First-principles data

DFT-r2SCAN run on Na2Ba(SeO3)2 (P-1) finished: n-type DOS effective mass = 2.8 m₀, electron effective density of states (Nc) at 300 K = 1.2e+20 per cm³, spacing of the two lowest CBs = 0.01 eV, effective mass of holes = 4.9 m₀, effective hole mass for density of states calculations = 7.0 m₀, N_v at 300 K = 4.6e+20 per cm³
DFT-r2SCAN run on Y4Al2O9 (P21/c), (20-1) surface, ending in half a plane of AlO2 over half a plane of Y4O5, half a plane of AlO2 and AlO2 finished: occupied surface-state energy relative to the VBM = 0.86 eV, E_CBM − E_SS (lowest unoccupied surface state) = 0.73 eV, isotropic surface stress f (tensile positive) = 0.9 N/m
DFT-r2SCAN run on FeNiPt (Amm2) finished: 3d-projected electron count per Fe site in the occupied bands = 6.5, iron 3d band centre (filled states only, Fermi level at zero) = -3.62 eV, 3d-projected electron count per Ni site in the occupied bands = 8.8, nickel 3d band centre (filled states only, Fermi level at zero) = -2.18 eV, 5d-projected electron count per Pt site in the occupied bands = 9.1, platinum 5d band centre (filled states only, Fermi level at zero) = -3.99 eV
DFT-r2SCAN run on La3Rh2Ag2Ge4 (Immm) finished: V_zz(Rh) = -4.87 ×10²¹ V/m², Rh-site field-gradient asymmetry parameter = 0.01, V_zz(Ag) = 14.5 ×10²¹ V/m², Ag-site field-gradient asymmetry parameter = 0.14
DFT-r2SCAN run on LiMgPtO4 (Imma) finished: magnetization M = 0.14 μB per atom
DFT-PBEsol run on scheelite CaWO4, (001)-plane biaxial strain: +1.5% finished: calculated lowest direct bandgap = 4.112 eV
r²SCAN+rVV10 run on amorphous zirconium magnesium oxynitride (Mg/(Zr+Mg) = 0.31, N/(N+O) = 0.23) (remark: a learned potential made the glass) finished: ρ = 4.954 g/cm^3, E-modulus = 140.979 GPa, mean coordination of the cations = 5.705, average nearest-neighbor bond length = 2.117 Å, formation energy = -2.985 eV per atom
DFT-r2SCAN run on BaAgZn (P63/mmc) finished: V_zz(Ba) = -3.76 ×10²¹ V/m², Ba-site field-gradient asymmetry parameter = 0.00, magnitude of the Ba quadrupole coupling constant = 21.5 MHz, highest pure quadrupole resonance frequency of barium = 10.7 MHz, V_zz(Ag) = 8.86 ×10²¹ V/m², Ag-site field-gradient asymmetry parameter = 0.00
r²SCAN+rVV10 and r²SCAN run on Ga3AlSb4 (P-43m) finished: vibrational frequency with the highest IR intensity = 220 cm-1, integrated molar absorption coefficient of the strongest IR band = 566 km/mol, infrared intensity sum = 968 km/mol, highest LO frequency of the IR-active modes = 324 cm-1
PET-MAD-S 1.6 (machine-learned potential) run on Ga6AlN7 (R3m) finished: Hill shear modulus = 113.2 GPa, E_Hill = 283.8 GPa, stiffness matrix element C11 = 377.3 GPa, stiffness matrix element C12 = 115.8 GPa, stiffness matrix element C13 = 82.69 GPa, stiffness matrix element C33 = 410.9 GPa
r²SCAN with HSE06 band edges run on Ga2AsP(001)/Gd interface (remark: this method failed a lab check: a barrier's change between two contacts on one III–V crystal; this method failed a lab check: a barrier's change between two nitrides or other such compounds on Si or Ge; 4f levels left out) finished: hole Schottky barrier = 1.20 eV
DFT-r2SCAN run on amorphous Ga–O (40 at.% Ga and 60 at.% O), S replacing O (S_O), mean of the individual site values (remark: the same calculation in HSE06 failed its lab check; a learned potential made the glass) finished: (1+/2+) defect level above the top of the valence band = 1.56 eV, (0/1+) defect level above the top of the valence band = 0.50 eV, (0/2+) defect level above the top of the valence band = 1.03 eV